Hg2SSe in #115 / r2SCAN+D3(BJ) / conventional cell volume: 109.8 Å³ / number of formula units Z: 1
Tl4GeI6 in P4/mnc / r2SCAN+rVV10 / volume of the unit cell (22 atoms): 812.5 Å³
MgNb2Ir3 in #123 / PET-OMat-S (machine-learned potential) / unit cell volume: 95.91 Å³ / number of formula units Z: 1
La5YO9 in #146 / SevenNet-0 (machine-learned potential) / conventional cell volume (hexagonal axes, Z = 3): 727.1 Å³
CuZn2 in Cmcm / r2SCAN / unit-cell volume: 156.0 Å³ / number of atoms in the cell: 12
TiMoS3Se in #156 / GFN1-xTB (tight binding) (remark: doubtful: it relaxed to a cell whose proportions differ from the given one's by over 8%) / volume of the unit cell (Z = 2): 217.0 Å³ / volume per atom: 18.08 Å³
InGaTe3 in C2/m / PBEsol / volume of the conventional unit cell (20 atoms): 611.2 Å³
AgHgPSe4 in #7 / PET-OMAD-S+D3(BJ) (machine-learned potential) / conventional cell volume (14 atoms): 316.4 Å³ / volume per atom: 22.60 Å³
InBN2 in P-4m2 / PBE / volume of the conventional unit cell: 40.58 Å³ / number of atoms in the cell: 4
AgRuF4 in #14 / r2SCAN / volume of the unit cell: 166.3 Å³ / number of atoms in the cell: 12
CsTaAs2O8 in #12 / SevenNet-l3i5+D3(BJ) (machine-learned potential) / unit cell volume: 432.5 Å³ / number of formula units Z: 2
Hg3Ti6N5 in #194 / r2SCAN / cell volume (28 atoms): 348.9 Å³ / volume per atom: 12.46 Å³
Al2InGaTe3Se in #71 / r2SCAN / unit cell volume: 404.0 Å³ / number of formula units Z: 2
CaCo6B4 in #191 / PBE / cell volume (11 atoms): 124.7 Å³
TiNb in #227 / PBE / unit cell volume: 283.2 Å³ / number of atoms in the cell: 16
Mg2HgZnTe4 in #160 / r2SCAN / volume of the unit cell (hexagonal axes): 788.2 Å³ / number of formula units Z: 3
Gd24YGa7O48 in #8 / r2SCAN / cell volume V: 2235 Å³ / number of formula units Z: 2
Bi2RuFeO6 in #146 / PET-OMat-S (machine-learned potential) / volume of the conventional unit cell (hexagonal axes, Z = 3): 396.9 Å³
Ga3BN2P2 in #115 / OFR2 / cell volume V (8 atoms): 107.2 Å³
AlB3P2Bi2 in #35 / LAK / cell volume (16 atoms): 300.2 Å³
Ti4ZnSnN2 in #187 / r2SCAN / volume of the unit cell (Z = 1): 109.2 Å³
MnNi2Pd3Ge3 in #38 / PBEsol / volume of the conventional unit cell: 247.2 Å³ / number of formula units Z: 2
VMnFeRu in F-43m / r2SCAN / unit cell volume: 205.9 Å³ / number of atoms in the cell: 16
La2HfZn3In6 in C2/m / SOGGA / unit cell volume: 532.9 Å³ / number of atoms in the cell: 24 / volume per atom: 22.20 Å³